Simulation summary

r²SCAN run on KMnS2 (C2/c) finished: hole mass (at 9° from c) = 0.90 m_e, hole mass (at 9° from the normal to the bc plane) = 9.2 m_e, hole mass (along b) = 46 m_e
r²SCAN run on Pr2MgNi2 (P4/mbm) finished: plasma frequency = 3.20 eV, rms Fermi velocity = 3.65 ×10⁵ m/s, resistivity times mean free path = 18.7 ×10⁻¹⁶ Ω m², lowest plasma frequency = 2.98 eV, highest plasma frequency = 3.59 eV, resistivity times mean free path along best axis = 14.2 ×10⁻¹⁶ Ω m²
HSE06 run on InAlO3 (P63/mmc) finished: calculated least direct gap = 4.39 eV, calculated band gap with spin-orbit coupling = 4.06 eV
HSE06 run on SrCuPtGa2 (I-4m2) finished: volume = 20 Å³/atom
PET-OMat-S (machine-learned potential) run on NbRu3Si2 (P4/mmm) finished: shear modulus (Hill average) = 85.67 GPa, Young's modulus (Hill average) = 229.2 GPa, elastic constant C11 = 386.0 GPa, elastic constant C12 = 127.2 GPa, elastic constant C13 = 190.8 GPa, elastic constant C33 = 325.4 GPa
PET-OMat-S (machine-learned potential) run on La2InGaO6 (R-3) finished: lowest optical phonon at the zone centre (negative if imaginary) = 57.42 cm⁻¹
r²SCAN run on CaTiIr (P4/nmm) finished: resistivity times mean free path along worst axis = 31.9 ×10⁻¹⁶ Ω m², spin polarisation of current = 6 %
the relaxation of a second structure type (r2SCAN) run on CePtSb (F-43m) finished: calculated change of the functional's gap to the ZrBeSi-type form = -0.36 eV, change of volume to the ZrBeSi-type form = -3.6 %
r²SCAN run on Cu2ZrTeSeS (C2/m) finished: electron effective mass = 0.60 m_e
r2SCAN+rVV10 run on non-crystalline ZnO-SnO2-Ga2O3 (32.4 mol% SnO2 and 8.1 mol% Ga2O3, balance ZnO) (remark: a learned potential made the glass; this method failed its lab check; its conductivities tend to be low) finished: Allen-Feldman thermal conductivity at 300 K = 0.789 W/(m K), thermal diffusivity at 300 K = 0.301 mm²/s
r2SCAN+rVV10 run on Rb2Sc2Bi2S (I4/mmm) finished: quadrupole coupling size (Sc) = 21.0 MHz, highest NQR line (Sc) = 4.20 MHz, field gradient Vzz (Bi) = -5.60 ×10²¹ V/m², field gradient's asymmetry (Bi) = 0.00, quadrupole coupling size (Bi) = 57.2 MHz, highest NQR line (Bi) = 9.53 MHz
GGA-PBEsol run on MgBe2Zn2S5 (R3m), R3m order with 40% unlike pairs finished: volume = 18 Å³/atom
r²SCAN run on HfZr3C4 (R-3m) finished: magnetic moment = 0.0 μB/atom
GGA-PBEsol run on Ba3ScRu2O9 (P-3m1) finished: density of states within about 0.4 eV of the Fermi level = 0.527 states/eV per atom, largest spin moment on one atom = 1.041 μB
MACE-MPA-0 (machine-learned potential) run on Zr2MoAu (P4/mmm) finished: lowest optical phonon at the zone centre (negative if imaginary) = 89.31 cm⁻¹
r²SCAN run on Sr3AgBiO6 (R-3c) finished: electron Frohlich coupling = 2.05, electron polaron binding = 101 meV, electron polaron mass = 0.64 m_e, hole Frohlich coupling = 6.95, mean longitudinal polar phonon = 48 meV
r²SCAN run on CaLa2Co (R-3m) finished: formation energy = 0.0 eV/atom
MACE-MPA-0+D3(BJ) (machine-learned potential) run on SiH3Br (Cmc21), at 4 GPa (remark: without LO-TO splitting) finished: highest zone-center phonon = 2219 cm-1
r²SCAN run on Ti6AlSb2 (P-62m) finished: mean Bader basin volume (Ti) = 13.5 Å³, mean Bader basin volume (Al) = 22.8 Å³, mean Bader basin volume (Sb) = 30.7 Å³
r²SCAN run on HfTiP2 (P63mc) finished: elastic constant (C11) = 236 GPa, elastic constant (C12) = 88.4 GPa, elastic constant (C13) = 99.9 GPa, elastic constant (C33) = 270 GPa, elastic constant (C44) = 137 GPa
MACE-MPA-0 (machine-learned potential) run on RbK4AgAs2 (R-3m) finished: shear modulus (Hill average) = 6.83 GPa, Young's modulus (Hill average) = 17.94 GPa, elastic constant C11 = 30.12 GPa, elastic constant C12 = 13.00 GPa, elastic constant C13 = 6.26 GPa, elastic constant C33 = 32.58 GPa
HSE06 run on Ag2Mn3V3O12 (C2/c) finished: sizes of the largest moments within atomic spheres (Mn) = 4.24 μB, sizes of the largest moments within atomic spheres (V) = 0.16 μB
r2SCAN+rVV10 run on C13H8AgF3N4O3S2 (P-1) finished: mean Bader basin volume (Ag) = 22.2 Å³, mean Bader basin volume (C) = 9.3 Å³, mean Bader basin volume (O) = 18.0 Å³, mean Bader basin volume (N) = 13.4 Å³, mean Bader basin volume (H) = 5.7 Å³, mean Bader basin volume (S) = 13.9 Å³
r2SCANh run on C12Cl8N4O2 (C2/m) finished: calculated band gap = 1.8 eV